First-principles data

Task: estimate the rMS-RPBEl result for HgSnZnSe3 [P3m1].
Answer: volume of the unit cell 138.7 Å³ and number of formula units Z 1

Task: estimate the GGA-PBEsol result for potassium azide [R-3m].
Answer: volume of the unit cell (hexagonal axes, Z = 3) 240.1 Å³

Q: What does r²SCAN-L give for YPd3Ga4 [P4/mmm]?
A: The volume of the unit cell (8 atoms) is 146.2 Å³ and the volume per atom is 18.27 Å³.

Q: What does r2SCAN meta-GGA give for BaSrAuSi3 [Fmmm]?
A: The volume of the unit cell is 1199 Å³ and the number of formula units Z is 8.

Q: What does GGA-PBEsol give for Ca2SrCl6 [P-62m]?
A: The volume of the unit cell is 206.4 Å³ and the number of atoms in the cell is 9.

Q: What does DFT-LDA give for cobaltous iodide [P4/mmm] (remark: not the ground state)?
A: The volume of the unit cell (Z = 1) is 100.8 Å³ and the volume per atom is 33.59 Å³.

Q: What does PET-MAD-S 1.6 (machine-learned potential) give for polar orthorhombic zirconium(IV) oxide?
A: The volume of the unit cell is 136.4 Å³ and the number of atoms in the cell is 12.

Q: What does GGA-PBEsol give for In3Al2N3P2 [Cm]?
A: The volume of the unit cell is 331.6 Å³ and the number of formula units Z is 2.

Q: What does r²SCAN+U+rVV10 give for KCuCl4 [I4/mcm]?
A: The volume of the unit cell (24 atoms) is 630.0 Å³.

Q: What does EAM (force field) give for Ti2Fe [I4/mmm] (remark: doubtful: it relaxed to a cell whose proportions differ from the given one's by over 8%)?
A: The volume of the unit cell (6 atoms) is 90.75 Å³.

Q: What does GGA-PBEsol give for GePb5C2 [Pm]?
A: The volume of the unit cell is 213.3 Å³ and the number of formula units Z is 1.

Q: What does r2SCAN meta-GGA give for Th4Pd15Tl [P4/mmm]?
A: The volume of the unit cell is 361.4 Å³, the number of atoms in the cell is 20 and the volume per atom is 18.07 Å³.